First-principles data

- PuTl₂I₂Br₄ (space group C2/m, no. 12): r2SCAN+U magnitude of the Pu spin magnetic moment with spin-orbit coupling 3.90 μ_B
- TaGa3 (space group I4/mmm): r2SCAN+SOC (remark: The undoped crystal's own electrons and holes change the coefficient by 10 μV/K or more up to 10²¹ per cm³ at 300 K, up to 10²¹ at 600 K and up to 10²¹ at 900 K, and the second set's often at heavier doping and lower temperature too. Those values, of which some even have their sign reversed, hang on the overlap, and on giving electrons and holes the same relaxation time. HSE06 gives these bands no gap) undoped Seebeck coefficient at 300 K -16 μV K⁻¹, undoped Seebeck coefficient at 600 K -24 μV K⁻¹, undoped Seebeck coefficient at 900 K -30 μV K⁻¹
- La₈O₈Te₃Se (space group P4/mmm, no. 123), temperature: 300 K: DFT (r2SCAN) median group velocity vg of the heat carriers in the direction of maximum thermal conductivity 1.7 km/s, median phonon lifetime (heat-carrying modes, κ_max direction) 6.7 ps
- CsUBr6 (space group R-3m): r2SCAN+U shifted to the HSE06 gap index of refraction at 589 nm for light polarized perpendicular to the c-axis 1.99, index of refraction for c-polarized light (589 nm) 2.01
- CoAl3 (space group P42/mnm): DFT (r2SCAN) avg. Bader charge (Co) -4.59 e, avg. Bader charge (Al) 1.53 e
- Ba3Ca2Si2N6 (space group C2/c), N vacancy, site 8f at 0.06 0.45 0.37: r2SCAN with HSE06 band edges full width at half maximum of the emission band at 300 K for electron capture at charge +2 0.51 eV
- C₆H₁₄Cl₆N₂Pt (space group R3̄m, no. 166): r2SCAN+rVV10 shortest N–H distance 1.03 Å, shortest H–C distance 1.09 Å, shortest Pt–Cl distance 2.33 Å
- PtCu₂Y₂SrBa₂O₁₀ (space group C2/m, no. 12): r2SCAN and HSE06 high-frequency dielectric constant 4.27, ionic permittivity 10.4, optical index n 2.07, birefringence Δn 0.160, normal-incidence reflectivity from ε∞ 0.121, electronic dipole polarizability 31.4 Å³ per formula unit
- SbS2 (space group P21): r2SCAN+rVV10 modulus of elasticity in shear 16.7 GPa, Young modulus 39.1 GPa, negative ratio of transverse to axial strain 0.17, theoretical density 4.28 g/cm3, bulk modulus B 19.4 GPa, universal elastic anisotropy (AU) 0.51
- PuTlLiSe₃ (space group Cmcm, no. 63): r2SCAN+rVV10 shortest Li–Se distance 2.51 Å, shortest Pu–Se distance 2.82 Å, shortest Tl–Se distance 3.24 Å
- RaSeCl (space group Immm, no. 71): r2SCAN+rVV10 conduction-band density-of-states effective mass 2.5 mₑ, conduction band effective density of states Nc at 300 K 9.7e+19 per cm³, energy separation to the next conduction band 1.52 eV, hole mass 1.7 mₑ, density of states effective mass of holes 3.6 mₑ, VB effective density of states at 300 K 1.7e+20 per cm³
- KMgVCl6 (space group C2/c): r2SCAN+U+rVV10 ΔE_hull 8 meV atom⁻¹, theoretical density 2.31 g/cm3
- RuAsSe (space group P2₁/c, no. 14): DFT (r2SCAN) electron effective mass along an axis tilted 9 degrees from [101] 0.81 mₑ, electron effective mass along an axis tilted 8 degrees from [101̄] 2.5 mₑ, electron effective mass along b 3.7 mₑ
- Sn₂La₅Se₂ (space group Cmce, no. 64): r2SCAN+rVV10 (ρλ)_max (worst transport axis) 68.2 ×10⁻¹⁶ Ω m²
- Te₂O₅ (ditellurium pentoxide) (space group P2₁, no. 4): DFT (r2SCAN) modulus of elasticity in shear 45 GPa, Young modulus 105 GPa
- IrCo₂MgC (space group P4/mmm, no. 123): DFT (r2SCAN) EFG Vzz (Mg) 0.99 ×10²¹ V/m², EFG asymmetry parameter η at the Mg site 0.00, size of the Mg NMR quadrupolar coupling CQ 4.77 MHz, highest ν_NQR(Mg) 1.43 MHz, EFG Vzz (Co) 2.97 ×10²¹ V/m²